First-principles data

According to r²SCAN, tetragonal RbIO₄ (rubidium periodate) (No. 141) has a unit cell volume of 528.2 Å³, a number of atoms in the cell of 24 and a volume per atom of 22.01 Å³.
According to HSE06+D3, orthorhombic MgCd₃S₄ (No. 31) has a cell volume of 380.6 Å³ and a number of atoms in the cell of 16.